Computed values

## BiPtY (F$\bar{4}$3m, #216)
r²SCAN+rVV10 results
N(E$_{F}$) with SOC: 0.02 per eV per atom

## PbTh (I4$_{1}$/amd, #141)
r²SCAN results
N(E$_{F}$) with SOC: 0.92 per eV per atom

## Hf2MoZn2 (Cmmm)
r²SCAN results
N(E$_{F}$) with SOC: 0.71 per eV per atom

## Na3YbTa4O12 (Pm)
r²SCAN results
N(E$_{F}$) with SOC: 0.31 per eV per atom

## Ni$_{2}$Te (P$\bar{3}$m1, #164)
r²SCAN+rVV10 results
N(E$_{F}$) with SOC: 0.61 per eV per atom

## La2Rh4InSb3 (P-4m2)
r²SCAN results
N(E$_{F}$) with SOC: 0.56 per eV per atom

## IrLaGeN (P4/nmm, #129)
r²SCAN results
N(E$_{F}$) with SOC: 0.28 per eV per atom

## AuMnSe$_{2}$ (R$\bar{3}$m, #166)
r²SCAN results
N(E$_{F}$) with SOC: 0.28 per eV per atom

## Cu$_{4}$BiBa$_{2}$O$_{8}$ (Cmmm, #65)
r²SCAN+U results
N(E$_{F}$) with SOC: 0.17 per eV per atom

## Ir$_{9}$HfSc$_{2}$ (P4/mmm, #123)
r²SCAN results
N(E$_{F}$) with SOC: 1.04 per eV per atom
cohesive energy including spin-orbit coupling: 6.67 eV/atom

## PuPb3 (Pm-3m)
r²SCAN results
N(E$_{F}$) with SOC: 1.03 per eV per atom

## Ag2GeSbS4 (Pmn21)
r²SCAN results
N(E$_{F}$) with SOC: 0.16 per eV per atom

## Cu4SbP10 (R3m)
r²SCAN results
N(E$_{F}$) with SOC: 0.20 per eV per atom

## Ir$_{4}$RhCo (Pmmn, #59)
r²SCAN results
N(E$_{F}$) with SOC: 0.87 per eV per atom
cohesive energy including spin-orbit coupling: 5.91 eV/atom

## Ba2Pt4AuAs3 (P-4m2)
r²SCAN results
N(E$_{F}$) with SOC: 0.44 per eV per atom

## La5RuTe2 (Pbam)
r²SCAN+rVV10 results
N(E$_{F}$) with SOC: 0.66 per eV per atom